Q: What does a fit to the RPA's screening (on r²SCAN's bands) give for SrAl$_{2}$As$_{2}$O$_{7}$ (R$\bar{3}$c)?
A: The inverse range of the screening is 1.32 Å⁻¹.

Q: What does a fit to the RPA's screening (on r²SCAN's bands) give for LiVO$_{3}$ (P2$_{1}$/c)?
A: The inverse range of the screening is 1.33 Å⁻¹.